- SrPt2Zn3 [P6/mmm]: PBEsol cell volume per atom 17.9 Å³/atom